{"compound": "TaTi2C", "space_group": "Cmmm", "method": "PET-OMat-S (machine-learned potential)", "lowest ω_opt(Γ) (< 0 if imaginary) [cm-1]": 153.8}
{"compound": "IrRhPt₁₀", "space_group": "No. 139", "system": "ε_biax = +3% in the (001) plane, all other strains zero", "method": "r²SCAN", "lowest ω_opt(Γ) (< 0 if imaginary) [cm-1]": 41.44}
{"compound": "ZrTiNbN₃", "space_group": "No. 156", "method": "PBEsol", "lowest ω_opt(Γ) (< 0 if imaginary) [cm-1]": 152.1}
{"compound": "NbPt₂Zn₃", "space_group": "No. 123", "method": "PET-OMat-S (machine-learned potential)", "lowest ω_opt(Γ) (< 0 if imaginary) [cm-1]": 60.52}